First-principles data

Formula  Space group  Theory  Magnetic moment per formula unit [μB]
V<sub>3</sub>AsN  Cmcm  r2SCAN  0.00
Li-Mn-Bi compound LiMnBi  P4/nmm  LDA  0.00